{"formula": "Zn₅Ti₂Ge", "sg": "Pbam", "xc": "r²SCAN", "field gradient Vzz (Ti) [×10²¹ V/m²]": 0.61, "field gradient's asymmetry (Ti)": 0.15, "quadrupole coupling size (Ti) [MHz]": 3.62, "highest NQR line (Ti) [MHz]": 0.774, "field gradient Vzz (Ge) [×10²¹ V/m²]": 16.0, "field gradient's asymmetry (Ge)": 0.14}